{"compound": "K2CP2", "space_group": "C2/m", "method": "optB88-vdW", "conventional cell volume [Å³]": 283.1, "number of atoms in the cell": 10}
{"compound": "Na2MgF4", "space_group": "C2/m", "method": "rev-vdW-DF2", "conventional cell volume [Å³]": 199.1, "number of atoms in the cell": 14}
{"compound": "CrPd3", "space_group": "Pm-3m", "method": "GGA-PBEsol", "conventional cell volume [Å³]": 56.35, "number of formula units Z": 1, "volume per atom [Å³]": 14.09}
{"compound": "Pt9Al2In", "space_group": "P-3m1", "method": "PET-OMat-S (machine-learned potential)", "conventional cell volume [Å³]": 186.9, "number of formula units Z": 1}
{"compound": "Sr2LuBiO6", "space_group": "C2/m", "method": "AM05", "conventional cell volume [Å³]": 295.0, "number of atoms in the cell": 20}
{"compound": "K2AuP", "space_group": "Cmcm", "method": "r2SCAN+rVV10", "conventional cell volume [Å³]": 435.7, "number of atoms in the cell": 16}
{"compound": "Fe5Al2Ge", "space_group": "P4/nmm", "method": "r²SCAN", "conventional cell volume [Å³]": 200.6, "number of atoms in the cell": 16}
{"compound": "ScAgTe2", "space_group": "P-42_1m", "method": "GGA-PBEsol", "conventional cell volume [Å³]": 203.1, "number of formula units Z": 2}
{"compound": "PbSi2O6", "space_group": "P-31m", "method": "r²SCAN", "conventional cell volume [Å³]": 87.39, "number of formula units Z": 1, "volume per atom [Å³]": 9.710}
{"compound": "PdCo2Ge2", "space_group": "P4/mbm", "method": "GGA-PBEsol", "conventional cell volume (Z = 2) [Å³]": 125.1, "volume per atom [Å³]": 12.51}
{"compound": "BiSi2NbO8", "space_group": "I-4m2", "method": "SevenNet-0 (machine-learned potential)", "conventional cell volume (Z = 2) [Å³]": 287.0}
{"compound": "K3Mg2F7", "space_group": "I4/mmm", "method": "GGA-PBEsol", "conventional cell volume [Å³]": 332.5, "number of atoms in the cell": 24}
{"compound": "Co7Ir", "space_group": "P4/mmm", "method": "HSE", "remark": "doubtful: the cell isn't fully relaxed", "conventional cell volume [Å³]": 97.78, "number of formula units Z": 1}
{"compound": "Nowotny chimney-ladder Mn15Si26", "method": "GGA-PBEsol", "conventional cell volume [Å³]": 1907, "number of atoms in the cell": 164}
{"compound": "HfTaMo2Si4", "space_group": "Pmmm", "method": "GGA-PBE", "conventional cell volume [Å³]": 124.3, "number of formula units Z": 1}
{"compound": "SrLaO4", "space_group": "Cm", "method": "PET-OMat-S (machine-learned potential)", "conventional cell volume [Å³]": 201.3, "number of formula units Z": 2}
{"compound": "CaMgGeO4 olivine", "method": "r²SCAN", "conventional cell volume [Å³]": 358.1, "number of formula units Z": 4, "volume per atom [Å³]": 12.79}
{"compound": "Nb5Cr", "space_group": "Cmmm", "method": "HISS", "conventional cell volume (Z = 2) [Å³]": 202.7}
{"compound": "LaZn2Ga3", "space_group": "P6/mmm", "method": "LAK", "conventional cell volume (6 atoms) [Å³]": 118.5, "volume per atom [Å³]": 19.76}
{"compound": "Al4SbAs3", "space_group": "P-43m", "method": "GFN1-xTB (tight binding)", "conventional cell volume (8 atoms) [Å³]": 180.7}
{"compound": "Zn2Pb2BiAsSb2", "space_group": "P1", "method": "PET-MAD-S 1.6 (machine-learned potential)", "conventional cell volume [Å³]": 254.8, "number of formula units Z": 1, "volume per atom [Å³]": 31.84}
{"compound": "KAl2NbO6", "space_group": "R3", "method": "OFR2", "conventional cell volume (hexagonal axes) [Å³]": 315.5, "number of formula units Z": 3}
{"compound": "Rb3K3PbI8", "space_group": "R-3m", "method": "r2SCAN+rVV10", "conventional cell volume (hexagonal axes) [Å³]": 2155, "number of formula units Z": 3, "volume per atom [Å³]": 47.89}
{"compound": "Ag2Ti2P2S11", "space_group": "Pnma", "method": "r2SCAN+rVV10", "conventional cell volume (68 atoms) [Å³]": 1397}